DFT results

rhombohedral OTi12Zr6 (space group #166) by DFT-r2SCAN => unsigned quadrupole coupling constant (QCC) of O 0.037 MHz, highest O NQR frequency 0.011 MHz
orthorhombic Na3OS3V (space group #36) by DFT-r2SCAN => unsigned quadrupole coupling constant (QCC) of O 0.278 MHz, highest O NQR frequency 0.078 MHz
orthorhombic Pd2Ti (space group #71) by DFT-r2SCAN => unsigned quadrupole coupling constant (QCC) of Pd 145 MHz, highest Pd NQR frequency 41.3 MHz
CsLa2CuSeS3 (space group Cmcm) by r²SCAN+rVV10 => unsigned quadrupole coupling constant (QCC) of La 13.4 MHz, highest La NQR frequency 2.87 MHz, zz component of the Cu electric-field-gradient tensor in its principal axis system -1.60 ×10²¹ V/m², η_Q(Cu) 0.10, unsigned quadrupole coupling constant (QCC) of Cu 8.49 MHz, highest Cu NQR frequency 4.25 MHz
Ba3Pt4Zn4 (space group I-43m) by DFT-r2SCAN => unsigned quadrupole coupling constant (QCC) of Zn 5.16 MHz, highest Zn NQR frequency 1.55 MHz
Ti3Nb3Ge2Si (space group P-62m) by DFT-r2SCAN => unsigned quadrupole coupling constant (QCC) of Nb 33.5 MHz, highest Nb NQR frequency 5.37 MHz, zz component of the Ge electric-field-gradient tensor in its principal axis system 3.81 ×10²¹ V/m², η_Q(Ge) 0.00, unsigned quadrupole coupling constant (QCC) of Ge 18.1 MHz, highest Ge NQR frequency 3.01 MHz
Sr2NiZn2As3 (space group P63/mmc) by DFT-r2SCAN => unsigned quadrupole coupling constant (QCC) of Ni 1.35 MHz, highest Ni NQR frequency 0.674 MHz, zz component of the Zn electric-field-gradient tensor in its principal axis system 1.42 ×10²¹ V/m², η_Q(Zn) 0.00, unsigned quadrupole coupling constant (QCC) of Zn 4.19 MHz, highest Zn NQR frequency 1.26 MHz
orthorhombic Cs2InLiSb2 (space group #72) by r²SCAN+rVV10 => unsigned quadrupole coupling constant (QCC) of Li 0.067 MHz, highest Li NQR frequency 0.038 MHz, zz component of the In electric-field-gradient tensor in its principal axis system 2.23 ×10²¹ V/m², η_Q(In) 0.28, unsigned quadrupole coupling constant (QCC) of In 41.7 MHz, highest In NQR frequency 6.90 MHz
BaSrYWO6 (space group P-1) by r²SCAN+U => unsigned quadrupole coupling constant (QCC) of Sr 44.9 MHz, highest Sr NQR frequency 7.37 MHz
monoclinic Ga2Pt8Sb (space group #12) by DFT-r2SCAN => unsigned quadrupole coupling constant (QCC) of Sb 275 MHz, highest Sb NQR frequency 74.7 MHz
La2Ni4GaP3 (space group P-4m2) by DFT-r2SCAN => unsigned quadrupole coupling constant (QCC) of Ga 41.0 MHz, highest Ga NQR frequency 20.5 MHz
tetragonal BMg2Pd6 (space group #123) by DFT-r2SCAN => unsigned quadrupole coupling constant (QCC) of B 0.312 MHz, highest B NQR frequency 0.156 MHz
rhombohedral GaMgNiSr (space group #160) by DFT-r2SCAN => unsigned quadrupole coupling constant (QCC) of Mg 10.9 MHz, highest Mg NQR frequency 3.28 MHz, zz component of the Ni electric-field-gradient tensor in its principal axis system 3.06 ×10²¹ V/m², η_Q(Ni) 0.00, unsigned quadrupole coupling constant (QCC) of Ni 12.0 MHz, highest Ni NQR frequency 5.99 MHz
Ti2Au8Zn (space group C2/m) by DFT-r2SCAN => unsigned quadrupole coupling constant (QCC) of Zn 13.5 MHz, highest Zn NQR frequency 3.94 MHz
CaBi2InO6 (space group R3) by DFT-r2SCAN => unsigned quadrupole coupling constant (QCC) of In 89.4 MHz, highest In NQR frequency 14.9 MHz
monoclinic CCa2I2N2 (space group #12) by r²SCAN+rVV10 => unsigned quadrupole coupling constant (QCC) of I 171 MHz, highest I NQR frequency 50.6 MHz
TaVNi (space group Imma) by DFT-r2SCAN => unsigned quadrupole coupling constant (QCC) of V 2.93 MHz, highest V NQR frequency 0.607 MHz, zz component of the Ni electric-field-gradient tensor in its principal axis system -3.06 ×10²¹ V/m², η_Q(Ni) 0.43, unsigned quadrupole coupling constant (QCC) of Ni 12.0 MHz, highest Ni NQR frequency 6.18 MHz
monoclinic C13SbN2H11Br2 (space group #8) by r²SCAN+rVV10 => unsigned quadrupole coupling constant (QCC) of Sb 922 MHz, highest Sb NQR frequency 277 MHz, zz component of the Br electric-field-gradient tensor in its principal axis system 20.3 ×10²¹ V/m², η_Q(Br) 0.19, unsigned quadrupole coupling constant (QCC) of Br 151 MHz, highest Br NQR frequency 76.1 MHz
tetragonal HfPdZr (space group #107) by DFT-r2SCAN => unsigned quadrupole coupling constant (QCC) of Zr 11.0 MHz, highest Zr NQR frequency 3.31 MHz, zz component of the Pd electric-field-gradient tensor in its principal axis system -6.56 ×10²¹ V/m², η_Q(Pd) 0.00, unsigned quadrupole coupling constant (QCC) of Pd 105 MHz, highest Pd NQR frequency 31.4 MHz
monoclinic C4H11BBrF4N (space group #11) by r²SCAN+rVV10 => unsigned quadrupole coupling constant (QCC) of N 0.424 MHz, highest N NQR frequency 0.377 MHz, zz component of the Br electric-field-gradient tensor in its principal axis system 80.0 ×10²¹ V/m², η_Q(Br) 0.06, unsigned quadrupole coupling constant (QCC) of Br 597 MHz, highest Br NQR frequency 299 MHz
MnIn(BF4)2 (space group P-3m1) by r²SCAN+U => unsigned quadrupole coupling constant (QCC) of In 816 MHz, highest In NQR frequency 136 MHz, zz component of the B electric-field-gradient tensor in its principal axis system -0.41 ×10²¹ V/m², η_Q(B) 0.00, unsigned quadrupole coupling constant (QCC) of B 0.401 MHz, highest B NQR frequency 0.200 MHz
hexagonal Pd3RuSc10 (space group #194) by DFT-r2SCAN => unsigned quadrupole coupling constant (QCC) of Pd 110 MHz, highest Pd NQR frequency 30.5 MHz
triclinic C15H11CrNO3 (space group #2) by r²SCAN+rVV10 => unsigned quadrupole coupling constant (QCC) of Cr 12.5 MHz, highest Cr NQR frequency 6.26 MHz
rhombohedral AsK2Pd3 (space group #166) by DFT-r2SCAN => unsigned quadrupole coupling constant (QCC) of As 45.7 MHz, highest As NQR frequency 22.8 MHz